Calculated properties

At the r2SCAN meta-GGA level, In₂La₆Pt [P-62m] shows a log moment slope with log volume of 2.67 and a hydrostatic bulk modulus of 37.5 GPa.

According to r2SCAN meta-GGA, Se substituting for Si at the TiN(001)/Si(001) interface (0.67×10¹⁴ per cm²) (remark: an idealized interface; this method failed its lab check) has a segregation energy (from the interior of Si) of -2.73 eV and a shift of the electron barrier (doped less clean) of 0.02 eV.

At the r2SCAN meta-GGA level, Ti3P [P42/n] shows a volume of 15.4 Å³ per atom.

At the GGA-PBEsol level, CaGa₂Se₄ [I422] shows a static dielectric constant of 15.3.

At the r²SCAN+rVV10 with HSE06 band edges level, interstitial H in RbKS [Pnma] (in the growth that favours it most) shows a formation energy with Fermi level in mid gap of 1.31 eV.

At the r2SCAN meta-GGA level, Zr4MoC5 [R-3m] shows a mean Bader basin volume (Zr) of 11.3 Å³, a mean Bader basin volume (Mo) of 12.1 Å³ and a mean Bader basin volume (C) of 13.4 Å³.

At the r2SCAN meta-GGA level, columbite-type MgO₆V₂ shows a rms displacement at 298 K (O, a) of 0.077 Å, a rms displacement at 298 K (O, b) of 0.080 Å and a rms displacement at 298 K (O, c) of 0.075 Å.

According to r2SCAN meta-GGA, SrRh2Si2 [Fddd] has an elastic constant (C44) of 52.7 GPa, an elastic constant (C55) of 63.2 GPa and an elastic constant (C66) of 32.3 GPa.